Computed values

Compound; Space group; Case; Theory; Result
corundum-type Nb2Mg4O9; -; (10-10) facet, terminated by Mg2O2 over O, from the bulk band edges; hybrid DFT (HSE06); surface electron affinity 1.74 eV
Zn3CdMgTe5; -; (010)-oriented film, about 9 Å thick (on the ordered crystal's own axes), with S for the outermost Te; DFT (r2SCAN); electron affinity 3.73 eV
HfSnPtSe6; -; neutral Hf-on-Sn antisite in a sheet, 36-atom cell; HSEsol; electron affinity 4.73 eV
BaLaAlTe4; P21/m; (001) surface, ending in Ba over Te, from the bulk band edges; hybrid DFT (HSE06); surface electron affinity 2.07 eV
Bi2Sr2O2Te3; C2/m; (010) facet, 8.5 Å film; WC; surface electron affinity 3.30 eV
TlBe2BO3F2; R32; (10-14) facet, terminated by O over Be, from the bulk band edges; hybrid DFT (HSE06); surface electron affinity 2.46 eV
perovskite CuSeO3; Pnma; (110) surface, ending in O over Se, O, O and 2 Cu, from the bulk band edges; hybrid DFT (HSE06); surface electron affinity 4.52 eV
Cs2MgCl4; I4/mmm; (100) surface, 5.1 Å film; hybrid DFT (HSE06); surface electron affinity 1.15 eV